According to r2SCAN+rVV10 shifted to the HSE06 gap, Fr5Br4Cl (space group Immm, orthorhombic) has an E_onset (direct absorption, α = 1/μm) of 5.15 eV, a calculated energy difference ΔE (absorption onset minus band gap) of 0.14 eV, an E_onset (direct absorption, α = 10/μm) of 6.01 eV, a direct contribution to the absorption coefficient at 589 nm of 0.00 per μm and a limiting efficiency of a 0.5-micrometre-thick solar cell based on the direct absorption spectrum of 0.0 %.
According to r2SCAN shifted to the HSE06 gap, PbUO2(SeO3)2 (space group Pmc21) has an E_onset (direct absorption, α = 1/μm) of 3.77 eV, a calculated energy difference ΔE (absorption onset minus band gap) of 0.22 eV, an E_onset (direct absorption, α = 10/μm) of 3.92 eV, a direct contribution to the absorption coefficient at 589 nm of 0.00 per μm and a limiting efficiency of a 0.5-micrometre-thick solar cell based on the direct absorption spectrum of 0.5 %.
According to r2SCAN+U+rVV10 shifted to the HSE06 gap, CoCdTlCl5 (space group C2/c, monoclinic) has an E_onset (direct absorption, α = 1/μm) of 4.22 eV, a calculated energy difference ΔE (absorption onset minus band gap) of 0.17 eV, an E_onset (direct absorption, α = 10/μm) of 5.37 eV, a direct contribution to the absorption coefficient at 589 nm of 0.00 per μm and a limiting efficiency of a 0.5-micrometre-thick solar cell based on the direct absorption spectrum of 0.0 %.
At the r2SCAN shifted to the HSE06 gap + spin-orbit coupling level, bismuth titanate niobate (Bi3TiNbO9) (space group P21, monoclinic) shows an E_onset (direct absorption, α = 1/μm) of 3.96 eV, a calculated energy difference ΔE (absorption onset minus band gap) of 0.24 eV, an E_onset (direct absorption, α = 10/μm) of 4.46 eV, a direct contribution to the absorption coefficient at 589 nm of 0.00 per μm and a limiting efficiency of a 0.5-micrometre-thick solar cell based on the direct absorption spectrum of 0.1 %.
At the r2SCAN+U+rVV10 shifted to the HSE06 gap level, KSn2VF8 (space group P-1) shows an E_onset (direct absorption, α = 1/μm) of 3.58 eV, a calculated energy difference ΔE (absorption onset minus band gap) of 0.13 eV, an E_onset (direct absorption, α = 10/μm) of 5.43 eV, a direct contribution to the absorption coefficient at 589 nm of 0.00 per μm and a limiting efficiency of a 0.5-micrometre-thick solar cell based on the direct absorption spectrum of 0.3 %.
At the r2SCAN shifted to the HSE06 gap level, Na3NdB2O6 (space group P21/c, monoclinic) (remark: 4f levels left out) shows an E_onset (direct absorption, α = 1/μm) of 6.36 eV, a calculated energy difference ΔE (absorption onset minus band gap) of 0.72 eV, an E_onset (direct absorption, α = 10/μm) of 7.23 eV, a direct contribution to the absorption coefficient at 589 nm of 0.00 per μm and a limiting efficiency of a 0.5-micrometre-thick solar cell based on the direct absorption spectrum of 0.0 %.
At the r2SCAN+rVV10 shifted to the HSE06 gap level, NH6InP2O6 (space group P63mc, hexagonal) shows an E_onset (direct absorption, α = 1/μm) of 7.18 eV, a calculated energy difference ΔE (absorption onset minus band gap) of 1.05 eV, an E_onset (direct absorption, α = 10/μm) of 7.41 eV, a direct contribution to the absorption coefficient at 589 nm of 0.00 per μm and a limiting efficiency of a 0.5-micrometre-thick solar cell based on the direct absorption spectrum of 0.0 %.
According to r2SCAN+rVV10 shifted to the HSE06 gap, AgK2Cs3Cl6 (space group C2/m, monoclinic) has an E_onset (direct absorption, α = 1/μm) of 5.87 eV, a calculated energy difference ΔE (absorption onset minus band gap) of 1.09 eV, an E_onset (direct absorption, α = 10/μm) of 6.56 eV, a direct contribution to the absorption coefficient at 589 nm of 0.00 per μm and a limiting efficiency of a 0.5-micrometre-thick solar cell based on the direct absorption spectrum of 0.0 %.
At the r2SCAN shifted to the HSE06 gap level, lanthanum gallium oxide (LaGaO3) (space group I4/mcm, tetragonal) shows an E_onset (direct absorption, α = 1/μm) of 5.40 eV, a calculated energy difference ΔE (absorption onset minus band gap) of 0.52 eV, an E_onset (direct absorption, α = 10/μm) of 6.00 eV, a direct contribution to the absorption coefficient at 589 nm of 0.00 per μm and a limiting efficiency of a 0.5-micrometre-thick solar cell based on the direct absorption spectrum of 0.0 %.
According to r2SCAN+U shifted to the HSE06 gap, CrK2CsF6 (space group P21/c, monoclinic) has an E_onset (direct absorption, α = 1/μm) of 8.39 eV, a calculated energy difference ΔE (absorption onset minus band gap) of 2.40 eV, an E_onset (direct absorption, α = 10/μm) of 8.62 eV, a direct contribution to the absorption coefficient at 589 nm of 0.00 per μm and a limiting efficiency of a 0.5-micrometre-thick solar cell based on the direct absorption spectrum of 0.0 %.
At the r2SCAN+rVV10 shifted to the HSE06 gap level, YCaNaCl6 (space group P-31c, trigonal) shows an E_onset (direct absorption, α = 1/μm) of 6.54 eV, a calculated energy difference ΔE (absorption onset minus band gap) of 0.26 eV, an E_onset (direct absorption, α = 10/μm) of 6.68 eV, a direct contribution to the absorption coefficient at 589 nm of 0.00 per μm and a limiting efficiency of a 0.5-micrometre-thick solar cell based on the direct absorption spectrum of 0.0 %.
At the r2SCAN shifted to the HSE06 gap level, zinc antimonate (ZnSb2O6) (space group P42/mnm, tetragonal) shows an E_onset (direct absorption, α = 1/μm) of 3.55 eV, a calculated energy difference ΔE (absorption onset minus band gap) of 0.79 eV, an E_onset (direct absorption, α = 10/μm) of 4.66 eV, a direct contribution to the absorption coefficient at 589 nm of 0.00 per μm and a limiting efficiency of a 0.5-micrometre-thick solar cell based on the direct absorption spectrum of 1.1 %.
At the r2SCAN+rVV10 shifted to the HSE06 gap level, YLa2Cs3Se6 (space group C2/m, monoclinic) shows an E_onset (direct absorption, α = 1/μm) of 3.22 eV, a calculated energy difference ΔE (absorption onset minus band gap) of 0.40 eV, an E_onset (direct absorption, α = 10/μm) of 3.36 eV, a direct contribution to the absorption coefficient at 589 nm of 0.00 per μm and a limiting efficiency of a 0.5-micrometre-thick solar cell based on the direct absorption spectrum of 2.5 %.
At the r2SCAN shifted to the HSE06 gap level, PbSr2BaF8 (space group I4/mmm, tetragonal) shows an E_onset (direct absorption, α = 1/μm) of 6.97 eV, a calculated energy difference ΔE (absorption onset minus band gap) of 0.19 eV, an E_onset (direct absorption, α = 10/μm) of 6.98 eV, a direct contribution to the absorption coefficient at 589 nm of 0.00 per μm and a limiting efficiency of a 0.5-micrometre-thick solar cell based on the direct absorption spectrum of 0.0 %.
According to r2SCAN shifted to the HSE06 gap, NpNa2O2Cl4 (space group C2/m, monoclinic) has an E_onset (direct absorption, α = 1/μm) of 4.36 eV, a calculated energy difference ΔE (absorption onset minus band gap) of 0.96 eV, an E_onset (direct absorption, α = 10/μm) of 4.94 eV, a direct contribution to the absorption coefficient at 589 nm of 0.00 per μm and a limiting efficiency of a 0.5-micrometre-thick solar cell based on the direct absorption spectrum of 0.0 %.
According to r2SCAN+rVV10 shifted to the HSE06 gap, C2H5N3OS (space group P21/c) has an E_onset (direct absorption, α = 1/μm) of 4.97 eV, a calculated energy difference ΔE (absorption onset minus band gap) of 0.10 eV, an E_onset (direct absorption, α = 10/μm) of 5.08 eV, a direct contribution to the absorption coefficient at 589 nm of 0.00 per μm and a limiting efficiency of a 0.5-micrometre-thick solar cell based on the direct absorption spectrum of 0.0 %.
At the r2SCAN+U+rVV10 shifted to the HSE06 gap level, BiI3-type iron trichloride shows an E_onset (direct absorption, α = 1/μm) of 2.97 eV, a calculated energy difference ΔE (absorption onset minus band gap) of 0.12 eV, an E_onset (direct absorption, α = 10/μm) of 3.11 eV, a direct contribution to the absorption coefficient at 589 nm of 0.00 per μm and a limiting efficiency of a 0.5-micrometre-thick solar cell based on the direct absorption spectrum of 4.8 %.
According to r2SCAN+rVV10 shifted to the HSE06 gap, HgLaCsS3 (space group Cmcm, orthorhombic) has an E_onset (direct absorption, α = 1/μm) of 3.01 eV, a calculated energy difference ΔE (absorption onset minus band gap) of 0.06 eV, an E_onset (direct absorption, α = 10/μm) of 3.74 eV, a direct contribution to the absorption coefficient at 589 nm of 0.00 per μm and a limiting efficiency of a 0.5-micrometre-thick solar cell based on the direct absorption spectrum of 4.4 %.
According to r2SCAN shifted to the HSE06 gap, V4Y3TbO16 (space group C222, orthorhombic) (remark: 4f levels left out) has an E_onset (direct absorption, α = 1/μm) of 4.85 eV, a calculated energy difference ΔE (absorption onset minus band gap) of 0.35 eV, an E_onset (direct absorption, α = 10/μm) of 5.24 eV, a direct contribution to the absorption coefficient at 589 nm of 0.00 per μm and a limiting efficiency of a 0.5-micrometre-thick solar cell based on the direct absorption spectrum of 0.0 %.
According to r2SCAN shifted to the HSE06 gap, Pr2Te4O11 (space group C2/c, monoclinic) (remark: 4f levels left out) has an E_onset (direct absorption, α = 1/μm) of 4.85 eV, a calculated energy difference ΔE (absorption onset minus band gap) of 0.18 eV, an E_onset (direct absorption, α = 10/μm) of 4.97 eV, a direct contribution to the absorption coefficient at 589 nm of 0.00 per μm and a limiting efficiency of a 0.5-micrometre-thick solar cell based on the direct absorption spectrum of 0.0 %.
At the r2SCAN shifted to the HSE06 gap level, Mo2Ca2SrBa3O12 (space group P-4m2, tetragonal) shows an E_onset (direct absorption, α = 1/μm) of 3.85 eV, a calculated energy difference ΔE (absorption onset minus band gap) of 0.40 eV, an E_onset (direct absorption, α = 10/μm) of 4.03 eV, a direct contribution to the absorption coefficient at 589 nm of 0.00 per μm and a limiting efficiency of a 0.5-micrometre-thick solar cell based on the direct absorption spectrum of 0.4 %.
According to r2SCAN shifted to the HSE06 gap, W2InK3O9 (space group P-3m1, trigonal) has an E_onset (direct absorption, α = 1/μm) of 3.94 eV, a calculated energy difference ΔE (absorption onset minus band gap) of 0.31 eV, an E_onset (direct absorption, α = 10/μm) of 4.63 eV, a direct contribution to the absorption coefficient at 589 nm of 0.00 per μm and a limiting efficiency of a 0.5-micrometre-thick solar cell based on the direct absorption spectrum of 0.1 %.
At the r2SCAN shifted to the HSE06 gap level, PdZnTeO6 (space group P-31c, trigonal) shows an E_onset (direct absorption, α = 1/μm) of 3.43 eV, a calculated energy difference ΔE (absorption onset minus band gap) of 0.18 eV, an E_onset (direct absorption, α = 10/μm) of 3.69 eV, a direct contribution to the absorption coefficient at 589 nm of 0.00 per μm and a limiting efficiency of a 0.5-micrometre-thick solar cell based on the direct absorption spectrum of 1.6 %.
According to r2SCAN+rVV10 shifted to the HSE06 gap, C8H8Cl2CoN4S2 (space group C2/c, monoclinic) has an E_onset (direct absorption, α = 1/μm) of 3.41 eV, a calculated energy difference ΔE (absorption onset minus band gap) of 0.24 eV, an E_onset (direct absorption, α = 10/μm) of 4.14 eV, a direct contribution to the absorption coefficient at 589 nm of 0.00 per μm and a limiting efficiency of a 0.5-micrometre-thick solar cell based on the direct absorption spectrum of 1.7 %.